Computed values

Compound & Symmetry & Functional & Remark & Result \\
\hline
NbRe & Fd3̄m & r²SCAN & - & magnetic moment 0.00 μB/formula unit \\
SrPb₄S₅ & R3̄m & r2SCAN+rVV10 & - & magnetic moment per formula unit 0.00 μB \\
Ba₂NbMoO₆ & Fm3̄m & AM05 & not the ground state & magnetic moment 0.00 μB/formula unit \\
SrRuZnH₆ & R3m & r²SCAN & - & magnetic moment 0.00 μB per formula unit \\